Computed values

crystal	space group	case	functional	remark	result
Cs2NaGaCl6	P-3m1	-	r2SCAN+rVV10	-	mean electron mass 0.80 m_e
Ba2NiGa7	P-4m2	-	DFT (r2SCAN)	-	states at the Fermi level per eV per atom of its element (Ba 5d) 0.52; states at the Fermi level per eV per atom of its element (Ni 3d) 0.91; states at the Fermi level per eV per atom of its element (Ga 4s) 0.048; states at the Fermi level per eV per atom of its element (Ga 4p) 0.34
Cr3Si-type Mo3Al	-	Pb substitutional on Mo, 1 of 24 replaced	SG4	doubtful: it includes the strain energy of another functional's geometry	substitution energy 3.67 eV
La2WN4	Fddd	-	r2SCAN+SOC	-	valence spin splitting 0.00 meV; valence spin splitting coefficient α 0.00 eV Å; conduction spin splitting 0.00 meV; conduction spin splitting coefficient α 0.00 eV Å
InGaSb2	P3m1	-	DFT-PBEsol	-	elastic constant C44 19.98 GPa; Poisson's ratio (Hill average) 0.284; Vickers hardness (empirical estimate) 3.523 GPa; longitudinal speed of sound in a polycrystal 3.708 km/s; transverse speed of sound in a polycrystal 2.038 km/s; elastic Debye temperature 213.8 K
Cs4Au2BiP	Amm2	-	r2SCAN+rVV10 shifted to the HSE06 gap	-	refractive index at long wavelengths 2.69; electronic permittivity 7.22; refractive index at 589 nm 3.25; birefringence at long wavelengths 0.497; birefringence at 589 nm 1.335; onset of direct absorption at 1 per μm 1.73 eV
K2SeCl4	I4/mmm, No. 139	-	r2SCAN+rVV10	-	field gradient Vzz (Cl) 17.3 ×10²¹ V/m²; field gradient's asymmetry (Cl) 0.13; quadrupole coupling size (Cl) 34.2 MHz; highest NQR line (Cl) 17.1 MHz
InGaAl2Sb4	Cm	-	MACE-MPA-0 (machine-learned potential)	-	lowest optical phonon at the zone centre (negative if imaginary) 41.46 cm⁻¹
ScPt2Sn	Pmmn, No. 59	-	DFT (r2SCAN)	-	interband ε2 (0.5 eV) 61; interband ε2 (0.75 eV) 40; interband ε2 (1 eV) 30; interband ε2 (1.25 eV) 26; interband ε2 (1.5 eV) 22; interband ε2 (2 eV) 17
LaMgCu2	Pmmn, No. 59	-	DFT (r2SCAN)	-	reflectance (450 nm) 47 %; reflectance (550 nm) 58 %; reflectance (633 nm) 57 %; reflectance (650 nm) 58 %
RhGa3(0 1 0) surface	Cmcm, No. 63	top layer Ga, then 2 Ga	DFT (r2SCAN)	-	work function 4.28 eV
SrYO2	P2_1/m, No. 11	-	DFT (r2SCAN)	-	energy of formation -3.11 eV/atom